Task: estimate the WC result for V substituting for Cr in C40 CrSi2 (space group P6222) (1 in 9) (remark: doubtful: it includes the strain energy of another functional's geometry).
Answer: ΔE_sub -0.3 eV

Task: estimate the MS-PBEl result for Pb substituting for Pd in FePtPdCu (space group I-4m2) (1 in 8) (remark: doubtful: it includes the strain energy of another functional's geometry).
Answer: ΔE_sub 1.7 eV

Task: estimate the HSE06 result for a Se_{Sb} center in famatinite Cu₃SbS₄ (space group I4̄2m) (1-in-4 replacement) (remark: doubtful: it includes the strain energy of another functional's geometry).
Answer: ΔE_sub 2.5 eV

Q: What does PBEsol give for an Al_{Nb} center in cation-ordered rock salt Li₃NbO₄ (1-in-4 replacement)?
A: The ΔE_sub is 5.0 eV.

Task: estimate the r2SCAN+rVV10 result for a Mg_{Zn} center in TiFe₄Zn (space group F4̄3m) (1-in-4 replacement) (remark: doubtful: it includes the strain energy of another functional's geometry).
Answer: ΔE_sub 0.2 eV

Q: What does LDA give for Ir substituting for P (site 1 of 5) in BeP2 (space group C2/c) (1 in 16) (remark: doubtful: it includes the strain energy of another functional's geometry)?
A: The ΔE_sub is 1.7 eV.

Task: estimate the PET-OMat-S (machine-learned potential) result for a P_{Se} center (site 1 of 5) in W₃MoS₃Se₅ (space group P3m1) (1-in-15 replacement) (remark: doubtful: it includes the strain energy of another functional's geometry).
Answer: ΔE_sub 0.9 eV

Task: estimate the LDA result for a Zn_{Al} center in ScCu₄Al (space group F4̄3m) (1-in-4 replacement) (remark: doubtful: it includes the strain energy of another functional's geometry).
Answer: ΔE_sub 0.5 eV

Q: What does SCAN+rVV10 give for a Pb_{Bi} center in AgBiF₄ (space group I4₁md) (1-in-4 replacement)?
A: The ΔE_sub is 0.6 eV.

Q: What does PET-MAD-S 1.6 (machine-learned potential) give for Sn substituting for In (site 3 of 5) in In5GaP2Sb4 (space group P1) (1 in 10)?
A: The ΔE_sub is 0.5 eV.

Task: estimate the PBEsol result for an In_{Zn} center (6-fold site) in Nb₆Zn₇ (space group R3̄m) (1-in-28 replacement).
Answer: ΔE_sub 0.4 eV

Q: What does r2SCAN give for Na substituting for Ba in BaMgTe2O7 (space group Ama2) (1 in 4)?
A: The ΔE_sub is 6.0 eV.

Q: What does r2SCAN give for a N_{S} center in lautite (CuAsS) (1-in-8 replacement)?
A: The ΔE_sub is 2.0 eV.

Q: What does HSE06 give for a Bi_{Sb} center (site 2 of 3) in In₅AlSb₆ (space group P4̄m2) (1-in-24 replacement)?
A: The ΔE_sub is 0.4 eV.

Q: What does PET-MAD-S 1.6 (machine-learned potential) give for Ge substituting for Sb in BaSrAgSb (space group F-43m) (1 in 8)?
A: The ΔE_sub is 1.4 eV.

Q: What does HSE06 give for Ga substituting for Au in Ba2LaAu (space group P4mm) (1 in 8)?
A: The ΔE_sub is 0.5 eV.

Q: What does HSE06 give for a Si_{Ge} center in BaMg₂AgGe (space group I4mm) (1-in-5 replacement) (remark: doubtful: it includes the strain energy of another functional's geometry)?
A: The ΔE_sub is 0.4 eV.

Task: estimate the PET-OMat-S (machine-learned potential) result for a Pb_{Bi} center in Ga₃Bi (space group P6₃/mmc) (1-in-6 replacement).
Answer: ΔE_sub 0.0 eV

Task: estimate the PBEsol result for a Te_{I} center in KICl₂ (space group R3̄m) (1-in-7 replacement).
Answer: ΔE_sub 1.3 eV

Q: What does PET-MAD-S 1.6 (machine-learned potential) give for an Y_{La} center in La₂AuZnSi₂ (space group P6̄m2) (1-in-8 replacement)?
A: The ΔE_sub is 0.1 eV.

Q: What does mBEEF give for a Sb_{Ir} center in IrN₂ (space group P2₁/c) (1-in-16 replacement) (remark: doubtful: it includes the strain energy of another functional's geometry)?
A: The ΔE_sub is 1.4 eV.

Task: estimate the BLYP result for Lu substituting for Sc (site 3 of 4) in Sc5Ga3 (space group C2/m) (1 in 20) (remark: doubtful: it includes the strain energy of another functional's geometry).
Answer: ΔE_sub 0.1 eV

Task: estimate the MACE-MPA-0 (machine-learned potential) result for Sb substituting for Bi in Pd3Bi2S2 (space group I213) (1 in 8).
Answer: ΔE_sub 0.0 eV